Computed values

We ran rVV10 on monoclinic SnSbTe3 (space group P2_1/m) and found that its wavenumber of the lowest-lying optical phonon at the Brillouin zone centre (negative if imaginary) is 33.73 cm-1.

When monoclinic Mg2ZnPb3Se3Te3 (space group Cm) (using the Mg2ZnCd3Se3Te3 cell parameters) is calculated with PBEsol, the wavenumber of the lowest-lying optical phonon at the Brillouin zone centre (negative if imaginary) is 32.06 cm-1.